crystal & symmetry & theory & vibrational contribution to the entropy at 50 K [J/(mol K)] & vibrational contribution to the entropy at 100 K [J/(mol K)] & vibrational contribution to the entropy at 200 K [J/(mol K)] & vibrational contribution to the entropy at 298 K [J/(mol K)] & vibrational contribution to the entropy at 600 K [J/(mol K)] & vibrational contribution to the entropy at 1000 K [J/(mol K)] \\
\hline
Ba3MnTa2O9 & P-3m1 & r2SCAN+U & 32 & 111 & 260 & 374 & 606 & 790 \\
hexagonal perovskite Ba$_3$MgIr$_2$O$_9$ & - & DFT (r2SCAN) & 32 & 105 & 243 & 356 & 590 & 772 \\
MnSn(PO$_4$)$_2$ & #11 & r2SCAN+U & 12 & 48 & 128 & 198 & 360 & 499 \\
CrTiWO$_6$ & #102 & r2SCAN+U & 6.3 & 27.9 & 88.2 & 145.8 & 277.2 & 385.2 \\